crystal, symmetry, method, remark, result
monoclinic LiAg₃Ir₄(SO₄)₈, "C2/m, #12", HSE06, -, magnetic moment 0.00 μB per formula unit
trigonal Mg₂Hf₂HgB₇, "P3̄m1, #164", r2SCAN, -, net moment 0.00 μB/formula unit
tetragonal Ta₂RuB₂, "P4/mbm, #127", PBE, -, magnetic moment per formula unit 0.00 μB
YTe7, Pm-3m, r2SCAN, -, magnetic moment per formula unit 0.00 μB
rhombohedral LuY₂Co₉, "R3̄m, #166", PBEsol, another spin order may be lower, magnetic moment 9.82 μB/formula unit
monoclinic NaHg₂InO₄, "C2/m, #12", r2SCAN, -, total spin moment per formula unit 0.00 μB
cubic MnIrSn, "F4̄3m, #216", optB88-vdW, in its own antiferromagnetic order, net moment per formula unit 0.00 μB
triclinic Cu₄FeAs₂O₁₀, "P1̄, #2", PBE+U, another spin order may be lower, magnetic moment per formula unit 2.01 μB
orthorhombic Al₂GeO₄, "Ama2, #40", r2SCAN, -, magnetic moment per formula unit 0.00 μB
tetragonal Rb₂CuF₅, "P4/mmm, #123", HSE06, -, magnetic moment 0.00 μB per formula unit
monoclinic Eu₂GeSe₄, "P2₁/m, #11", r2SCAN+rVV10, -, total magnetic moment 14.0 μB/formula unit
CuMnVO4, Imma, r2SCAN+U, -, total moment μ_tot 5.00 μB per formula unit